DFT results

## SrNi2Ti2O7 [Fmm2]
r2SCAN+U shifted to the HSE06 gap results
index of refraction for a-polarized light (589 nm): 2.28
refractive index along the b axis at 589 nm: 2.22
refractive index n in the crystallographic c direction at λ = 589 nm: 2.22